Compound, Symmetry, Case, Theory, Remark, Lowest-energy charge state throughout the bandgap [e]
zinc-blende CdTe, F-43m, Na-H pair (Na_{Cd}–H_{i}), HSE, shallow levels aren't counted, 0
c-Si, -, C-Ga pair (C_{Si}–Ga_{Si}), HSE, shallow levels aren't counted, -1